DFT results

| formula | symmetry | system | functional | remark | result |
|---|---|---|---|---|---|
| RbPu2F8 | C2/m, no. 12 | - | r2SCAN+U | - | field gradient Vzz (Rb) 0.83 ×10²¹ V/m²; field gradient's asymmetry (Rb) 0.92; quadrupole coupling size (Rb) 2.68 MHz; highest NQR line (Rb) 1.51 MHz |
| In0.938Mo0.062P | F-43m | random alloy | r2SCAN+rVV10 | - | volume 25.2 Å³ per atom |
| Ta2N (10-10)/c-BN (110) interface | - | - | r2SCAN+rVV10 | this method failed a lab check: work of separation | work of separation 2.32 J/m² |
| Sc3AuC2 | P6_3/mmc, no. 194 | - | r2SCAN | - | shear modulus 59.6 GPa; Young's modulus 152 GPa; Poisson ratio 0.28; density 6.31 g/cm³; hydrostatic bulk modulus 113 GPa; universal anisotropy index 0.15 |
| Sr4Al6O12Se | I-43m | - | r2SCAN | signs depend on the cell's orientation | ions' part of the Pockels coefficient (r41) 0.59 pm/V |
| CoAl(110) on Si-ended CoSi(111) (FeSi structure) | - | - | r2SCAN+rVV10 | - | work of separation 3.59 J/m²; work of adhesion (at most twice the metal's surface energy) 3.59 J/m²; contact angle 70 degrees; spacing 1.48 Å |
| AlGeTaO6 | Pbcn | (021) surface | r2SCAN | - | surface energy 1.26 J/m² |
| indium monotelluride-II | - | - | PBEsol+D3(BJ) | - | density of states within about 0.4 eV of the Fermi level 0.383 states/eV per atom |
| a-Be0.9La0.1O1.05 in contact with GaN | - | - | r2SCAN with hybrid band edges | a learned potential made the glass | hole barrier 1.739 eV |
| C6H4N2O2S3 | P2_1/c, no. 14 | - | r2SCAN+rVV10 | - | energy above hull 347 meV/atom; cohesive energy 4.77 eV/atom; density 1.83 g/cm³ |
| LiBeP | P4/nmm, no. 129 | at 600 K | r2SCAN | - | cubic forces at classical thermal displacements percent of harmonic 27; four phonon percent of heat carrying phonons scattering 22; tunnelling percent of conductivity 10 |
| Pd3Ag2Au6 | C2/m, no. 12 | - | r2SCAN | - | shear modulus 38.8 GPa; Young's modulus 107 GPa; Poisson ratio 0.38; density 15.5 g/cm³; hydrostatic bulk modulus 153 GPa; universal anisotropy index 0.92 |
| TiNb2Sn | P4/mmm | - | r2SCAN | - | field gradient Vzz (Ti) -6.36 ×10²¹ V/m²; field gradient's asymmetry (Ti) 0.00; quadrupole coupling size (Ti) 38.0 MHz; highest NQR line (Ti) 8.13 MHz; field gradient Vzz (Nb) -5.17 ×10²¹ V/m²; field gradient's asymmetry (Nb) 0.89 |
| ScInS3 | Cmc2_1, no. 36 | Mg-on-Sc substitution (Mg_Sc) | r2SCAN+rVV10 with HSE06 band edges | - | zero phonon line (electron capture at charge 0) 2.43 eV; relaxation energy (electron capture at charge 0) 0.45 eV; mean phonon energy (electron capture at charge 0) 28 meV; lower bound on the Huang Rhys factor (electron capture at charge 0) 16.1; classical barrier to nonradiative capture (electron capture at charge 0) 2.17 eV; emission peak if radiative (electron capture at charge 0) 1.98 eV |
| LiGaMo2O8 | P-1, no. 2 | - | r2SCAN | - | formation energy -2.15 eV per atom |
| Y2Pd5Ag | I4/mmm | - | r2SCAN | - | mean Bader charge (Y) 1.73 e; mean Bader charge (Pd) -0.63 e; mean Bader charge (Ag) -0.31 e |